Simulation summary

Crystal	Space group	Method	Result
Pb3SnS3Se	R3m	PBEsol	conventional cell volume (hexagonal axes) 620.1 Å³; number of atoms in the cell 24
metallic rhodium	-	r2SCAN	conventional cell volume 54.88 Å³; number of atoms in the cell 4
In7P4Sb3	No. 160	MACE-MPA-0 (machine-learned potential)	conventional cell volume (hexagonal axes, Z = 3) 1279 Å³
hafnium titanium nitride Hf3TiN4	No. 123	optB88-vdW	conventional cell volume 89.87 Å³; number of atoms in the cell 8